First-principles data

| Crystal | Symmetry | Case | Functional | Remark | Magnetic moment per atom [μB per atom] | observed |
|---|---|---|---|---|---|---|
| orthorhombic MgPbAgF5 | Pbcn | - | r2SCAN meta-GGA | - | 0.0 | - |
| cubic HgAu4Na | F-43m | - | r2SCAN meta-GGA | - | 0.0 | - |
| tetragonal Mg2Rb3Cl4F7 | I4/mmm | - | r2SCAN+rVV10 | - | 0.0 | - |
| orthorhombic Pd3Na2O4 | Immm | - | r2SCAN meta-GGA | - | 0.0 | - |
| hexagonal Ga3PdSr2 | P-6m2 | - | DFT (PBEsol) | - | 0.0 | - |
| rhombohedral potassium azide (KN3) | R-3m | - | r2SCAN meta-GGA | - | 0.0 | - |
| hexagonal ScHSe | P6_3/mmc | - | DFT (PBE) | - | 0.0 | - |
| orthorhombic ScHgRbF6 | Amm2 | - | r2SCAN+rVV10 | - | 0.0 | - |
| CaLaH5 | I41md | - | r2SCAN meta-GGA | - | 0.0 | - |
| BaPd(SeO3)2 | C2/m | - | r2SCAN meta-GGA | - | 0.0 | - |
| tetragonal cesium tetraperoxotantalate (Cs3Ta(O2)4) | I-42m | - | r2SCAN meta-GGA | - | 0.0 | - |
| monoclinic Mg2AsN3 | Cc | - | HSE06 hybrid DFT | - | 0.0 | - |
| Cu2Al3SbTe4 | I-4m2 | - | r2SCAN meta-GGA | - | 0.0 | - |
| cubic Al2ScLi | Fm-3m | - | r2SCAN meta-GGA | - | 0.0 | - |
| RbVCl3 | Pm-3m | - | r2SCAN+U | - | 0.0 | - |
| monoclinic MgNa2SiS4 | C2 | - | r2SCAN+rVV10 | - | 0.0 | - |
| tetragonal RhCo | P4/mmm | m/n superlattice, m = 1, n = 1 | r2SCAN meta-GGA | - | 1.5 | - |
| cubic NiCo7 | Im-3m | - | r2SCAN meta-GGA | - | 1.8 | - |
| hexagonal KBC7 | P-6m2 | - | r2SCAN meta-GGA | - | 0.0 | - |
| monoclinic chlorine trifluoride oxide (ClOF3) | Cm | - | r2SCAN+rVV10 | - | 0.0 | - |
| orthorhombic GeS | Pnma | - | rev-vdW-DF2 | - | 0.0 | - |
| cubic RhFe3 | Fm-3m | - | DFT (PBE) | - | 2.3 | Fe0.75Rh0.25 (alloy): saturation moment per atom 2.39 μB (0 K) |
| tetragonal AgTl2PTe4 | I-42m | - | r2SCAN+rVV10 | - | 0.0 | - |
| monoclinic CrRb2F4 | P2_1/c | - | r2SCAN+U+rVV10 | the magnetic order is undecided | 0.6 | - |
| ThTiO4 | I41/amd | - | r2SCAN meta-GGA | - | 0.0 | - |
| rhombohedral MnNi3Li2O8 | R-3m | - | r2SCAN meta-GGA | - | 0.2 | - |
| orthorhombic Pt3Ti2Hf3C | Cmcm | - | r2SCAN meta-GGA | - | 0.0 | - |
| monoclinic LuI2Br | C2/m | - | r2SCAN+rVV10 | - | 0.0 | - |
| monoclinic SnOsLa | C2/m | - | r2SCAN meta-GGA | - | 0.0 | - |
| UMnSbN | P4/nmm | - | r2SCAN meta-GGA | - | 0.0 | - |
| tetragonal Ga2BeO4 | I-42d | - | r2SCAN meta-GGA | - | 0.0 | - |
| Ti2Mn3NiC | P4/mmm | - | r2SCAN meta-GGA | - | 0.7 | - |